formula	space group	case	functional	result
LaCu3Ga2	Cmmm	-	r²SCAN	energy above the convex hull 14 meV per atom; atomization energy per atom 3.94 eV atom⁻¹; electronic DOS g(EF) 0.39 per eV per atom; bare linear specific-heat coefficient γb 5.58 mJ/(mol K²); ρ 7.81 g/cm^3
BaNi5Ge3	Cmcm, #63	-	r²SCAN	energy above the convex hull 3 meV per atom; atomization energy per atom 4.50 eV atom⁻¹; electronic DOS g(EF) 0.50 per eV per atom; bare linear specific-heat coefficient γb 10.53 mJ/(mol K²); ρ 7.71 g/cm^3
TiAlGe	Cmcm	-	r²SCAN	energy above the convex hull 46 meV per atom; atomization energy per atom 4.50 eV atom⁻¹; electronic DOS g(EF) 0.39 per eV per atom; bare linear specific-heat coefficient γb 2.76 mJ/(mol K²); ρ 5.20 g/cm^3
Nb5V2Mo4	C2/m, #12	-	r²SCAN	energy above the convex hull 70 meV per atom; atomization energy per atom 5.87 eV atom⁻¹; electronic DOS g(EF) 0.85 per eV per atom; bare linear specific-heat coefficient γb 22.1 mJ/(mol K²); ρ 8.85 g/cm^3
BaMg5Pt2	Immm, #71	-	r²SCAN	energy above the convex hull 8 meV per atom; atomization energy per atom 3.35 eV atom⁻¹; electronic DOS g(EF) 0.56 per eV per atom; bare linear specific-heat coefficient γb 10.48 mJ/(mol K²); ρ 5.72 g/cm^3; spin-orbit-corrected formation energy per atom -0.593 eV atom⁻¹
Sc4Co3Sb4	Pm, #6	-	r²SCAN	energy above the convex hull 98 meV per atom; atomization energy per atom 4.40 eV atom⁻¹; electronic DOS g(EF) 0.31 per eV per atom; bare linear specific-heat coefficient γb 8.0 mJ/(mol K²); ρ 6.50 g/cm^3; spin-orbit-corrected formation energy per atom -0.716 eV atom⁻¹
BaSr3Ir	Cmc2_1, #36	-	r²SCAN+rVV10	energy above the convex hull 14 meV per atom; atomization energy per atom 3.28 eV atom⁻¹; electronic DOS g(EF) 0.56 per eV per atom; bare linear specific-heat coefficient γb 6.60 mJ/(mol K²); ρ 4.32 g/cm^3; spin-orbit-corrected formation energy per atom -0.122 eV atom⁻¹
CaPd4As2	P4_2/mnm, #136	-	r²SCAN	energy above the convex hull 0.0 meV per atom; atomization energy per atom 4.16 eV atom⁻¹; electronic DOS g(EF) 0.47 per eV per atom; bare linear specific-heat coefficient γb 7.77 mJ/(mol K²); ρ 8.43 g/cm^3
RhV2S6	C2/m, #12	-	r²SCAN+rVV10	energy above the convex hull 147 meV per atom; atomization energy per atom 4.57 eV atom⁻¹; electronic DOS g(EF) 0.39 per eV per atom; bare linear specific-heat coefficient γb 8.28 mJ/(mol K²); ρ 4.25 g/cm^3
Pt2CuSi4	R-3m, #166	-	r²SCAN	energy above the convex hull 77 meV per atom; atomization energy per atom 5.18 eV atom⁻¹; electronic DOS g(EF) 0.32 per eV per atom; bare linear specific-heat coefficient γb 5.32 mJ/(mol K²); ρ 8.66 g/cm^3; spin-orbit-corrected formation energy per atom -0.332 eV atom⁻¹
ZrBeCd	Cmcm, #63	-	r²SCAN	energy above the convex hull 7 meV per atom; atomization energy per atom 3.71 eV atom⁻¹; electronic DOS g(EF) 0.36 per eV per atom; bare linear specific-heat coefficient γb 2.52 mJ/(mol K²); ρ 6.76 g/cm^3
CaRuIrP2	I-4m2, #119	-	r²SCAN	energy above the convex hull 53 meV per atom; atomization energy per atom 5.43 eV atom⁻¹; electronic DOS g(EF) 0.28 per eV per atom; bare linear specific-heat coefficient γb 3.35 mJ/(mol K²); ρ 8.25 g/cm^3; spin-orbit-corrected formation energy per atom -0.963 eV atom⁻¹
FeGe2 (iron digermanide)	-	(100)-oriented slab, thickness t ≈ 9 Å	PBEsol+DMFT	coefficient of the T-linear term in the electronic heat capacity 21.873 mJ/(mol K²)
SrHfSnS5	Pbam, #55	-	PET-MAD, harmonic, at constant volume, on a structure that the potential relaxed and DFT didn't	harmonic heat capacity at 298 K by a learned potential 183.2 J/(mol K)
V3Co20B6	Fm-3m, #225	-	r²SCAN	energy above the convex hull 66 meV per atom; atomization energy per atom 5.21 eV atom⁻¹; electronic DOS g(EF) 0.79 per eV per atom; bare linear specific-heat coefficient γb 53.9 mJ/(mol K²); ρ 8.30 g/cm^3
ordered Ta1.5Nb0.5CN	P-6m2, #187	-	PBEsol+DMFT	coefficient of the T-linear term in the electronic heat capacity 5.184 mJ/(mol K²)